DFT results

| Formula | Space group | Functional | Result |
|---|---|---|---|
| tetragonal Ca-Pd-Ag-Sn compound CaPdAgSn2 | I-4m2, tetragonal | PBEsol | volume of the unit cell 230.6 Å³; number of atoms in the cell 10; volume per atom 23.06 Å³ |
| orthorhombic magnesium germanide (Mg2Ge3) | Pnnm, orthorhombic | PET-OMAD-S (machine-learned potential) | volume of the unit cell 204.0 Å³; number of atoms in the cell 10 |
| trigonal potassium titanium fluoride (K2TiF6) | P-3m1, trigonal | PBE0 | volume of the unit cell 136.2 Å³; number of atoms in the cell 9 |
| tetragonal copper tin oxide (CuSnO2) | P4mm, tetragonal | LDA | volume of the unit cell 59.04 Å³; number of atoms in the cell 4 |
| cubic tantalum niobium carbide (TaNb3C4) | Pm-3m, cubic | r2SCAN-L | volume of the unit cell 90.18 Å³; number of formula units Z 1 |
| tetragonal PbSiGe2 | P-4m2, tetragonal | PET-OMAD-S (machine-learned potential) | volume of the unit cell 103.7 Å³; number of atoms in the cell 4 |
| cubic Ca4LiB3N6 | Im-3m, cubic | SCAN | volume of the unit cell 356.3 Å³; number of formula units Z 2 |
| monoclinic TlOsOCl4 | C2/m, monoclinic | rVV10 | volume of the unit cell (Z = 2) 311.6 Å³ |
| hexagonal Ta-Pt compound TaPt5 | P-62m, hexagonal | EAM (force field) | volume of the unit cell 94.20 Å³; number of atoms in the cell 6 |
| monoclinic KNaI2O6 | P2_1/c, monoclinic | r2SCAN | volume of the unit cell 339.2 Å³; number of formula units Z 2 |
| tetragonal niobium aluminum carbide (Nb3Al2C2) | I4/mmm, tetragonal | r2SCAN | volume of the unit cell (14 atoms) 192.6 Å³ |
| IrPb2 | Fm-3m | sX-LDA | volume of the unit cell 280.4 Å³; number of atoms in the cell 12; volume per atom 23.36 Å³ |
| tetragonal silver zinc zirconium telluride (Ag2ZnZrTe4) | I-4, tetragonal | r2SCAN | volume of the unit cell 516.4 Å³; number of formula units Z 2 |
| tetragonal neodymium iridium silicide (NdIrSi3) | I4mm, tetragonal | PBEsol | volume of the unit cell (10 atoms) 171.6 Å³ |
| tetragonal barium molybdenum ruthenium arsenide (BaMoRuAs2) | I-4m2, tetragonal | r2SCAN | volume of the unit cell (10 atoms) 220.7 Å³ |
| AlInGa2O6 | Cm | MACE-MPA-0 (machine-learned potential) | volume of the unit cell 227.9 Å³; number of formula units Z 2 |